compound & space group & system & theory & result \\
\hline
NaScF4 & No. 123 & - & SevenNet-0 (machine-learned potential) & minimum optical phonon frequency ω_min at the Γ point (imaginary modes negative) 113.4 cm⁻¹ \\
AlGa4P2As3 & No. 160 & +3% biaxial strain in the (0001) plane, other dimensions held & HSE06 & minimum optical phonon frequency ω_min at the Γ point (imaginary modes negative) 49.49 cm⁻¹ \\
ZnNaRbO2 & No. 15 & - & PBEsol & minimum optical phonon frequency ω_min at the Γ point (imaginary modes negative) 54.45 cm⁻¹; mean clamped-ion dielectric constant 3.518; zero-frequency electronic refractive index (directional average) 1.876 \\
ScAlO3 & No. 11 & - & PBEsol & minimum optical phonon frequency ω_min at the Γ point (imaginary modes negative) 181.0 cm⁻¹; mean clamped-ion dielectric constant 4.086; Tr(κL)/3 at 300 K 7.727 W/(m K); directionally averaged lattice thermal conductivity at 300 K without isotope scattering 7.729 W/(m K); zero-frequency electronic refractive index (directional average) 2.021 \\
FeNaS3 & No. 148 & +1% biaxial strain in the (0001) plane & r²SCAN & minimum optical phonon frequency ω_min at the Γ point (imaginary modes negative) 81.65 cm⁻¹ \\
CuFe3 & No. 194 & - & r²SCAN & minimum optical phonon frequency ω_min at the Γ point (imaginary modes negative) 74.83 cm⁻¹ \\
CdPdInBa & No. 160 & - & HSE06 & minimum optical phonon frequency ω_min at the Γ point (imaginary modes negative) 60.20 cm⁻¹ \\
B2NAs & No. 160 & - & PBEsol & minimum optical phonon frequency ω_min at the Γ point (imaginary modes negative) 117.2 cm⁻¹ \\
Sr2AsCl & No. 166 & +2% biaxial strain in the (0001) plane & r²SCAN & minimum optical phonon frequency ω_min at the Γ point (imaginary modes negative) 80.08 cm⁻¹; mean clamped-ion dielectric constant 4.997; zero-frequency electronic refractive index (directional average) 2.235 \\
LuTiSbO6 & P312 & - & r²SCAN & minimum optical phonon frequency ω_min at the Γ point (imaginary modes negative) 102.1 cm⁻¹; mean clamped-ion dielectric constant 4.418; zero-frequency electronic refractive index (directional average) 2.102; ne − no -0.217 \\
AlBP2 & R3m & +2% uniaxial strain along [0001], other dimensions held & PET-OMat-S (machine-learned potential) & minimum optical phonon frequency ω_min at the Γ point (imaginary modes negative) 166.1 cm⁻¹ \\
RhSn2 & I4/mcm & -1% biaxial strain in the (001) plane & MACE-MPA-0 (machine-learned potential) & minimum optical phonon frequency ω_min at the Γ point (imaginary modes negative) 85.27 cm⁻¹ \\
OsSbS & P21/c & - & r²SCAN & minimum optical phonon frequency ω_min at the Γ point (imaginary modes negative) 109.5 cm⁻¹; Tr(κL)/3 at 300 K 28.24 W/(m K); directionally averaged lattice thermal conductivity at 300 K without isotope scattering 29.16 W/(m K) \\
SrBaF2Br2 & No. 99 & - & PBEsol & minimum optical phonon frequency ω_min at the Γ point (imaginary modes negative) 81.67 cm⁻¹ \\
VHf4TaC3 & No. 156 & - & PBEsol & minimum optical phonon frequency ω_min at the Γ point (imaginary modes negative) -47.62 cm⁻¹ \\
double perovskite NbAlSr2O6 & - & +0.5% biaxial strain in the (110) plane & PBEsol & minimum optical phonon frequency ω_min at the Γ point (imaginary modes negative) -51.30 cm⁻¹; mean clamped-ion dielectric constant 4.639; zero-frequency electronic refractive index (directional average) 2.154 \\